{"compound": "Ca2HFBrCl", "space_group": "I212121", "method": "MVS", "electron effective mass [electron masses]": 0.68}
{"compound": "Co2NiGaN", "space_group": "P4/mmm", "method": "r2SCAN", "volume [Å³ per atom]": 10.4}
{"compound": "Y2AlB2", "space_group": "Cmmm", "method": "r2SCAN", "bulk modulus [GPa]": 100}
{"compound": "La2PtSi2", "space_group": "C2/m", "method": "r2SCAN", "elastic constant (C44) [GPa]": 51.5, "elastic constant (C55) [GPa]": 40.9, "elastic constant (C66) [GPa]": 37.2, "elastic constant (C15) [GPa]": -10.5, "elastic constant (C25) [GPa]": -10.2, "elastic constant (C35) [GPa]": -27.1}
{"compound": "Si2Se", "space_group": "Cmcm", "system": "mobile holes (h⁺)", "method": "r2SCAN+SOC", "remark": "The undoped crystal's own electrons and holes change the coefficient by 10 μV/K or more up to 10¹⁹ per cm³ at 300 K, up to 10²⁰ at 600 K and up to 10²⁰ at 900 K, and the second set's often at heavier doping and lower temperature too. Those values, of which some even have their sign reversed, hang on the gap, and on giving electrons and holes the same relaxation time. r2SCAN usually makes a gap too narrow. HSE06 gives these bands a gap of 0.50 eV", "Seebeck coefficient at 900 K (doping 1e+18 per cm³) [μV/K]": -19, "Seebeck coefficient at 900 K (doping 1e+19 per cm³) [μV/K]": 2, "Seebeck coefficient at 900 K (doping 1e+20 per cm³) [μV/K]": 116}
{"compound": "Ba2ZnIn4Ga3", "space_group": "P-4m2", "method": "r2SCAN", "field gradient Vzz (Ba) [×10²¹ V/m²]": 3.78, "field gradient's asymmetry (Ba)": 0.60, "quadrupole coupling size (Ba) [MHz]": 21.6, "highest NQR line (Ba) [MHz]": 11.4, "field gradient Vzz (Zn) [×10²¹ V/m²]": -4.19, "field gradient's asymmetry (Zn)": 0.00}
{"compound": "Sc4Mo3", "space_group": "Cmme", "method": "r2SCAN", "log moment slope with log volume": 1.49, "hydrostatic bulk modulus [GPa]": 84.1}
{"compound": "rutile RhO2", "method": "r2SCAN", "interband ε2 (0.5 eV)": 15, "interband ε2 (0.75 eV)": 12, "interband ε2 (1 eV)": 9.3, "interband ε2 (1.25 eV)": 11, "interband ε2 (1.5 eV)": 8.8, "interband ε2 (2 eV)": 3.4}
{"compound": "Na3PaF8", "space_group": "I4/mmm", "system": "mobile holes (h⁺)", "method": "HSE06+SOC", "Seebeck coefficient at 300 K (doping 1e+18 per cm³) [μV/K]": 732, "Seebeck coefficient at 300 K (doping 1e+19 per cm³) [μV/K]": 534, "Seebeck coefficient at 300 K (doping 1e+20 per cm³) [μV/K]": 340, "Seebeck coefficient at 300 K (doping 1e+21 per cm³) [μV/K]": 170}
{"compound": "La4Au5Ge2", "space_group": "P2/m", "method": "r2SCAN", "width of hyperbolic range [eV]": 0.00, "mean interband ε2 from 800 to 2500 nm": 32}
{"compound": "AcFeN3", "space_group": "C2/m", "method": "r2SCAN shifted to the HSE06 gap", "refractive index at long wavelengths": 2.82, "electronic permittivity": 7.94, "refractive index at 589 nm": 3.55, "birefringence at long wavelengths": 1.126, "birefringence at 589 nm": 1.627, "onset of direct absorption at 1 per μm [eV]": 2.05}
{"compound": "Sc2PdCu", "space_group": "P4/mmm", "method": "r2SCAN", "nearest neighbours (Sc–Cu) [Å]": 2.81, "nearest neighbours (Sc–Pd) [Å]": 2.85}
{"compound": "Ba4FePu3O12", "space_group": "P-1", "method": "r2SCAN+U", "volume [Å³ per atom]": 15.9}
{"compound": "CaYCuSe3", "space_group": "Cmcm", "method": "r2SCAN", "electron effective mass [electron masses]": 0.71}
{"compound": "Tl2Ce2MnSe6", "space_group": "C2/m", "method": "r2SCAN+rVV10", "energy above hull [meV/atom]": 83, "cohesive energy [eV/atom]": 4.27, "density [g/cm³]": 6.13, "formation energy with spin-orbit coupling [eV/atom]": -1.239}
{"compound": "CsSb2F7", "space_group": "C2/c", "system": "mobile electrons", "method": "HSE06+SOC", "Seebeck coefficient at 900 K (doping 1e+18 per cm³) [μV/K]": -684, "Seebeck coefficient at 900 K (doping 1e+19 per cm³) [μV/K]": -486, "Seebeck coefficient at 900 K (doping 1e+20 per cm³) [μV/K]": -289, "Seebeck coefficient at 900 K (doping 1e+21 per cm³) [μV/K]": -102}